First-principles data

At the r2SCAN+D3(BJ)-ATM level, Mg5 S2 Se1 Te2 (R3m) shows a volume of 27.2 Å³ per atom.
According to r²SCAN, crystalline WAlN2 on amorphous ZrO2 with 4.5 O/nm² between them (remark: a learned potential made the glass) has a work function of the parted electrode of 5.910 eV.
At the r²SCAN level, H1 In2 Zr6 (Fm-3m) shows a nearest neighbours (Zr–H) of 2.24 Å and a nearest neighbours (Zr–In) of 3.17 Å.
According to r2SCAN+rVV10, hexagonal ZnS (0001)A covered by trigonal HfTe2 (0001) has a shortest distance across of 3.42 Å and an interface dipole of 0.0182 eV.
According to r2SCAN+rVV10, Ca1 Cu1 Te3 Y1 (P2_1/m) (at 300 K) has a frequency below which heat is carried (50%) of 26 cm-1 and a frequency below which heat is carried (90%) of 110 cm-1.
According to r²SCAN, Ca2 O6 Os1 Y1 (P2_1/c) has an energy above hull of 4 meV/atom, a cohesive energy of 6.09 eV/atom, a density of 5.89 g/cm³ and a formation energy with spin-orbit coupling of -2.750 eV/atom.
At the r²SCAN level, Ga1 Li1 Se4 Zn2 (I-42m) shows an electron density of states mass of 0.18 m_e, an effective density of conduction states at 300 K of 1.9e+18 per cm³, a distance to the next conduction band of 1.10 eV, a hole mass of 0.75 m_e, a hole density of states mass of 0.98 m_e and an effective density of valence states at 300 K of 2.4e+19 per cm³.
At the r²SCAN level, Ga1 Mo8 Nb2 (C2/m) shows a reflectance (450 nm) of 58 %, a reflectance (550 nm) of 62 %, a reflectance (633 nm) of 64 % and a reflectance (650 nm) of 64 %.
At the HSE06 + spin-orbit coupling level, electrons in Ti3O3N2 (Cmcm) shows a Seebeck coefficient at 300 K (doping 1e+18 per cm³) of -561 μV/K, a Seebeck coefficient at 300 K (doping 1e+19 per cm³) of -364 μV/K, a Seebeck coefficient at 300 K (doping 1e+20 per cm³) of -183 μV/K and a Seebeck coefficient at 300 K (doping 1e+21 per cm³) of -66 μV/K.
According to HSE06+D3(BJ), Se4 Sn1 Ti1 (C2/m) (remark: doubtful: it includes the strain energy of another functional's geometry) has an energy of formation of -0.73 eV per atom.
At the LDA level, Au1 Br1 Rb2 (R-3m) (on the lattice of Rb2AuCl) shows a theoretical smallest direct gap of 2.977 eV.
At the r²SCAN level, As2 Ru3 (P-3m1) shows a density of 9.845 g/cm³, a mean distance to the nearest neighbour of 2.420 Å, a lattice constant a of 3.959 Å, a lattice constant c of 5.630 Å and a mean distance from the As site to its 7 nearest neighbours of 2.488 Å.